Task: estimate the r²SCAN result for KMnMoO4F (space group C2/c).
Answer: modulus of rigidity (G) 19 GPa and E 51 GPa

Task: estimate the r2SCAN+rVV10 with HSE06 band edges result for hydrogen at an interstitial site in silver indium gallium telluride (Ag2InGaTe4) (space group I-4) (in the growth that favours it most).
Answer: formation energy with the Fermi level at midgap 1.76 eV

Task: estimate the HSE result for a random mixed crystal of Ti0.125Hf0.875O2 (space group P21/c).
Answer: theoretical energy gap 4.40 eV

Task: estimate the r2SCAN with spin–orbit coupling result for Ti2VZn (space group P4/mmm).
Answer: spin magnetisation 0.45 T

Q: What does r2SCAN+rVV10 give for C15H14BrNO (space group P-1)?
A: The number of 2p electrons per nitrogen atom in filled states is 3.3, the band center ε_2p − E_VBM of occupied N states is -3.67 eV, the number of 4p electrons per bromine atom in filled states is 5.0 and the band center ε_4p − E_VBM of occupied Br states is -2.56 eV.

Task: estimate the r2SCAN+rVV10 result for a ScSi(010)/ThIr5(0001) junction.
Answer: ideal work of separation (W_sep) 4.62 J m⁻², smallest cross-interface atomic separation 2.29 Å and interfacial contact potential -2.81 eV

Q: What does HSE give for NaNiAl3Cl12 (space group P21/c)?
A: The theoretical smallest direct gap is 4.74 eV.

Task: estimate the r2SCAN+U result for CoIrAsO6 (space group P-31c) (at 300 K).
Answer: lattice thermal conductivity κL in the a direction 12 W/(m·K), LTC along the b-axis 12 W/(m·K) and lattice thermal conductivity along [001] 6.5 W/(m·K)

Q: What does r²SCAN give for Cu3AsSe2S2 (space group Fmm2)?
A: The F_vib including zero-point energy at 50 K is 30 meV per atom, the F_vib including zero-point energy at 100 K is 26 meV per atom, the F_vib including zero-point energy at 200 K is 6 meV per atom, the F_vib including zero-point energy at 298 K is -26 meV per atom, the F_vib including zero-point energy at 600 K is -164 meV per atom and the F_vib including zero-point energy at 1000 K is -407 meV per atom.

Task: estimate the r²SCAN result for cadmium(II) telluride (space group R3m).
Answer: crystal density 5.650 g/cc, mean nearest-neighbor separation 2.840 Å, unit cell dimension a 4.635 Å, unit-cell edge length c 45.49 Å and Te-site bond length averaged over the 4 nearest neighbours 2.840 Å
In the lab, CdTe (phase not stated) shows a density of 5.87 g/cm³ (4 K).

Task: estimate the r²SCAN result for CaPoO3 (space group R-3).
Answer: crystal density 6.40 g/cc, formation energy with respect to competing phases -12 meV per atom and cohesive energy of the solid 4.56 eV per atom

Q: What does GGA-PBEsol give for cesium potassium hydride (CsK4H5) (space group C2/m)?
A: The shear modulus (VRH average) is 9.80 GPa, the VRH-averaged elastic modulus E is 23.55 GPa, the Poisson's ratio from the Hill-averaged bulk and shear moduli is 0.202, the longitudinal wave speed cL in a polycrystal is 3.571 km s⁻¹ and the polycrystalline transverse sound velocity is 2.183 km s⁻¹.

Task: estimate the r2SCAN+rVV10 result for C12H26Cl2N6O12Pd (space group P-1).
Answer: theoretical energy gap 2.45 eV

Task: estimate the r²SCAN result for intermetallic Nb6VW5 (space group Immm).
Answer: worst-axis ρ0λ 11.6 ×10⁻¹⁶ Ω m²

Q: What does r2SCAN with spin–orbit coupling give for intermetallic Co4Ni3 (space group Immm)?
A: The spin magnetisation is 1.48 T.

Q: What does r²SCAN give for Pd2As (space group Cmc21)?
A: The theoretical energy gap is 0.00 eV.
In the lab, Pd2As (phase not stated) shows a band gap of 0 eV (a metal, no gap).